DFT results

compound & symmetry & case & theory & remark & result & experimental value \\
\hline
V6RuTl & Pm-3 & (110) surface & r2SCAN & - & work function 3.79 eV & - \\
LaNi$_2$Zn$_{10}$ & Fmmm & - & r2SCAN & - & electron occupation of the 3d subshell per zinc atom 10; mean energy of the filled zinc 3d states measured from the Fermi level -7.52 eV & - \\
trimanganese silicide & Pm$\bar{3}$m & - & r2SCAN+rVV10 & - & enthalpy of formation -0.22 eV/atom & Mn3Si (Fm-3m): formation enthalpy -137 kJ/mol (298 K) \\
Hf$_6$PtTe$_2$ & P$\bar{6}$2m & (10$\bar{1}$0) surface plane, 19.8 Å thick layer & r2SCAN & - & work function 3.87 eV & - \\
ScW$_6$Mo$_5$ & Immm & - & r2SCAN & - & reflectance at 450 nm 54 %; reflectance at 550 nm 57 %; reflectance at 633 nm 59 %; reflectance at 650 nm 59 % & - \\
glassy SiAlCaO$_x$N$_y$ (Si:Al:Ca = 41:38:21, O:N = 50:50) & - & - & r2SCAN+rVV10 & a learned potential made the glass; this method failed its lab check; its conductivities tend to be low & AF thermal conductivity at 100 K 0.481 W/mK; AF thermal conductivity at 150 K 0.738 W/mK; AF thermal conductivity at 200 K 0.927 W/mK; AF thermal conductivity at 250 K 1.06 W/mK; AF thermal conductivity at 400 K 1.29 W/mK; AF thermal conductivity at 500 K 1.37 W/mK & - \\
Pd$_6$AuSb$_2$ & C2/m & neutral vacant Au site (Va$_\text{Au}$), relative to the pure elements, supercell of 36 atoms & HSE06 & doubtful: it includes the strain energy of another functional's geometry & defect formation energy -0.04 eV & - \\
carbon diselenide & P4$_2$/mnm & P = 4 GPa, initial space group P42/mnm & HSE06 & - & computed bandgap energy 1.82 eV & - \\
FeNi$_3$(100) (Pm$\bar{3}$m) on GeO$_2$(10$\bar{1}$1) (P3$_1$21) & - & - & r2SCAN+rVV10 & - & minimum atom–atom distance between film and substrate 1.95 Å & - \\
RhZnAl4 & I41/amd & - & r2SCAN & - & interband ε$_2$ at 3 eV 16; interband ε$_2$ at 5 eV 5.7 & - \\
BaCaZn & Cmcm & - & r2SCAN+rVV10 & - & formation energy of the most stable exchange antisite pair 0.33 eV & - \\
Co21Sn2B6 & Fm-3m & face: (1 0 0) & r2SCAN & - & surface energy of the most stable (100) termination 1.65 J/m^2 & - \\
Sc$_6$RuZn$_3$ & P2$_1$/m & - & r2SCAN & - & electron occupation of the 3d subshell per scandium atom 2.0; mean energy of the filled scandium 3d states measured from the Fermi level -1.46 eV; electron occupation of the 4d subshell per ruthenium atom 7.5; mean energy of the filled ruthenium 4d states measured from the Fermi level -2.24 eV; electron occupation of the 3d subshell per zinc atom 9.9; mean energy of the filled zinc 3d states measured from the Fermi level -7.15 eV & - \\
NaLi2CuBr4 & I-42m & interstitial H & r2SCAN+rVV10 with HSE06 band edges & - & zero-phonon line (ZPL) for electron capture at q = 0 2.25 eV; relaxation energy E$_{rel}$ (electron capture, initial charge 0) 1.31 eV; mean phonon energy of the q → q − 1 electron-capture transition with q = 0 45 meV; classical barrier for electron capture by multiphonon emission at a center of charge 0 0.17 eV; emission maximum assuming radiative electron capture by a center of charge 0 0.95 eV; emission linewidth at room temperature for electron capture by the 0 charge state 0.68 eV & - \\
CaFe$_2$Si$_2$B & P4/mmm & - & r2SCAN with spin–orbit coupling & - & magnetocrystalline anisotropy coefficient -0.46 MJ/m³; MCA energy -0.12 meV per magnetic atom & - \\
LaFeGe$_3$ & I4mm & - & r2SCAN & - & DOS at the Fermi level 0.32 per eV per atom & - \\
Ba$_4$CrSn$_3$O$_{12}$ & Im$\bar{3}$m & - & r2SCAN+U & - & modulus of the chromium nuclear quadrupole coupling e²Qq/h 31.6 MHz; max. NQR freq. (Cr) 15.8 MHz; principal EFG component V$_{zz}$ at the Sn site 3.77 ×10²¹ V/m²; Sn quadrupolar asymmetry parameter η$_Q$ 0.04 & - \\
copper(I) dicyanamide & Pnma & P = 12 GPa & r2SCAN0 & - & computed bandgap energy 4.01 eV & - \\
MoPt2Au & P4/mmm & - & r2SCAN & - & electronic density of states N(E$_F$) with SO coupling 0.61 per eV per atom & - \\
glassy In$_{0.88}$W$_{0.12}$O$_{1.68}$ & - & - & r2SCAN+rVV10 & a learned potential made the glass & specific heat capacity in the harmonic approximation at 500 K 0.403 J g⁻¹ K⁻¹; specific heat capacity in the harmonic approximation at 600 K 0.415 J g⁻¹ K⁻¹ & - \\
Zn$_2$GaPN$_4$ & I$\bar{4}$ & p-type conduction & r2SCAN with spin–orbit coupling & - & Seebeck coefficient S at T = 900 K and doping concentration 1e+18 cm⁻³ 803 μV K⁻¹; Seebeck coefficient S at T = 900 K and doping concentration 1e+19 cm⁻³ 604 μV K⁻¹; Seebeck coefficient S at T = 900 K and doping concentration 1e+20 cm⁻³ 407 μV K⁻¹; Seebeck coefficient S at T = 900 K and doping concentration 1e+21 cm⁻³ 221 μV K⁻¹ & - \\
YWO$_4$ & C2/c & (010) surface plane, 5.5 Å thick layer & r2SCAN & - & nearest-neighbor distance averaged over all atoms 1.933 Å; height difference between the highest and lowest nuclei in the film 4.513 Å & - \\
CrSbSe$_4$ & C2/m & temp. 300 K & r2SCAN+rVV10 & metallic, and in good metals electrons carry most of the heat; the lattice part leaves out scattering by electrons, so may be too high & κ$_L$,a 2.4 W/mK; b-axis lattice thermal conductivity 17 W/mK; lattice thermal conductivity along [001] 15 W/mK & - \\
CsLaTe$_2$ & P6$_3$/mmc & - & PBEsol & - & volume 41.6 Å³/atom & - \\